Computed values

With GGA-PBE, we obtain for the cesium platinum silicide CsPtSi [P4/nmm] a net magnetization of 0.00 Bohr magnetons per atom.
With PBEsol+DMFT at 1200 K with a fixed double counting, we obtain for the iron cobalt silicide Fe3Co4Si [Im-3m] (double counting: fixed, kelvin: 1200) a magnetic-ion character at the poorer band edge in DMFT, set to 0 if gapless or if a wide band determines the gap of 0.0 %.
Calculations on Cl1 In1 Pb2 Se2 [P6_3mc] with r2SCAN+rVV10 yield a theoretical density of 6.69 g cm⁻³ and a cohesive energy of the solid of 3.34 eV atom⁻¹.
Calculations on antifluorite rubidium selenide [Fm-3m] ((001) plane strained biaxially by -1.5%) with revTPSS yield an electron effective mass of 0.33 m_e.